NbRb2Br6 [I4/mmm] by r²SCAN+rVV10 => Nb NQCC (absolute value) 86.0 MHz, Nb NQR frequency ν_NQR (highest line) 14.3 MHz
Y0.75La0.25CoO3 [Pnma], random mixed crystal by r²SCAN+U => average magnitude of the local Co spin moment (atomic spheres) 2.90 μ_B, average magnitude of the local O spin moment (atomic spheres) 0.05 μ_B
Ba2Ga3Ge5 [P-4m2] by r2SCAN => volume-specific absorption cross-section σ_abs/V of a small sphere in H₂O (400–700 nm) 11 μm²/μm³, volume-specific absorption cross-section σ_abs/V of a small sphere in H₂O (700–1350 nm) 3.8 μm²/μm³
CeCo3B2 [P6/mmm], +3% biaxial strain in the (0001) plane by r2SCAN (remark: doubtful) => DOS within ~0.2 eV of E_F 0.684 states/eV per atom
TiTa3C2P2 [P3m1] by MACE-MPA-0 (machine-learned potential) => min. optical phonon freq. at Γ (imag. as negative) 77.91 cm^-1
Th2BeBaN4 [Cmcm] by r2SCAN => electron effective mass m* 0.54 m₀
IrCoRuNb [F-43m] by MS-PBEl => atomic volume 14.3 Å^3/atom
CuMg5 [C2/m] by r2SCAN => average Bader volume of Mg 15.0 Å^3, average Bader volume of Cu 44.7 Å^3